DFT results

rhombohedral Cd6MgTe7 (space group R3m) by r²SCAN → unit cell volume (hexagonal axes) 1472 Å³, number of atoms in the cell 42
orthorhombic LuSi (space group Cmcm) by HSE → unit cell volume 160.7 Å³, number of atoms in the cell 8
Ba2SrZrAl2O9 (space group P-3m1) by MACE-MPA-0 (machine-learned potential) → unit cell volume 193.9 Å³, number of formula units Z 1
tetragonal PdSn2 (space group I4/mmm) by optB88-vdW → unit cell volume (6 atoms) 139.3 Å³, volume per atom 23.21 Å³
L12 TiCo3 (space group Pm-3m) by MEAM (force field) → unit cell volume 46.85 Å³, number of formula units Z 1
cubic Ag2GaLi (space group Fm-3m) by GGA-PBEsol → unit cell volume (Z = 4) 244.7 Å³
orthorhombic NbW3 (space group Pmm2) by r²SCAN → unit cell volume 133.2 Å³, number of atoms in the cell 8
BaSrCdSb2 (space group Cm) by B3LYP+SOC → unit cell volume (Z = 4) 762.5 Å³
cubic H6InRb3 (space group Fm-3m) by WC → unit cell volume (40 atoms) 750.3 Å³, volume per atom 18.76 Å³
orthorhombic Ni2Si3Y2 (space group Cmcm) by r²SCAN → unit cell volume (28 atoms) 460.6 Å³
tetragonal CaCsF2H (space group P4/mmm) by r²SCAN → unit cell volume 93.35 Å³, number of atoms in the cell 5, volume per atom 18.67 Å³
rhombohedral Cd3MgSSe3 (space group R3m) by HSE → unit cell volume (hexagonal axes, 24 atoms) 658.4 Å³
PbZnHg2S4 (space group I-42m) by GGA-PBEsol → unit cell volume (16 atoms) 407.0 Å³
orthorhombic Al2LaNi (space group Cmmm) by SevenNet-l3i5 (machine-learned potential) → unit cell volume (Z = 4) 325.3 Å³, volume per atom 20.33 Å³
Sr2CaPbO4 (space group Fmm2) by r²SCAN → unit cell volume 532.8 Å³, number of formula units Z 4
orthorhombic NbSiZr (space group Pnma) by r²SCAN → unit cell volume 216.7 Å³, number of formula units Z 4
orthorhombic GaInPSb (space group Pmm2) by GGA-PBEsol → unit cell volume 107.3 Å³, number of formula units Z 1
monoclinic CuO2Pd (space group P2/m) by r2SCAN+U → unit cell volume (Z = 2) 93.52 Å³
Zn7S4Se3 (space group R3m) by Stillinger-Weber (force field) → unit cell volume (hexagonal axes, Z = 3) 887.6 Å³
tetragonal AgBaGa3 (space group I4mm) by r²SCAN → unit cell volume (Z = 2) 230.0 Å³
orthorhombic GeSc2SeTe3 (space group Imm2) by DFT-LDA → unit cell volume 365.5 Å³, number of formula units Z 2
cubic AlPt2 (space group Fm-3m) by HSE → unit cell volume (12 atoms) 191.8 Å³
NaCl-type AgI by r2SCAN+rVV10 → unit cell volume 223.5 Å³, number of formula units Z 4
KCu3NiO6 (space group R-3m) by r²SCAN → unit cell volume (hexagonal axes) 523.7 Å³, number of atoms in the cell 33, volume per atom 15.87 Å³
rhombohedral Br6Li2NaSb (space group R-3) by r2SCAN+D3(BJ)-ATM → unit cell volume (hexagonal axes, 30 atoms) 832.6 Å³
orthorhombic SeSr4Te3 (space group Cmmm) by PET-OMat-S (machine-learned potential) → unit cell volume 581.0 Å³, number of formula units Z 2
tetragonal Ag2BaS4Sn (space group I-42m) by HSE → unit cell volume (16 atoms) 405.6 Å³
orthorhombic C4ErTa3 (space group Cmmm) by r²SCAN → unit cell volume (16 atoms) 190.1 Å³, volume per atom 11.88 Å³
K4CuAuSb2 (space group C2/m) by r2SCAN+rVV10 → unit cell volume 513.3 Å³, number of formula units Z 2
tetragonal AgNbO4Zn (space group I-4) by CHGNet 0.3.0 (machine-learned potential) → unit cell volume (Z = 2) 242.4 Å³
hexagonal AsAuBa (space group P6_3/mmc) by r2SCAN+rVV10 → unit cell volume (6 atoms) 162.1 Å³
willemite-II Si3N4 (space group I-43d) by DFT-LDA → unit cell volume (28 atoms) 263.5 Å³, volume per atom 9.411 Å³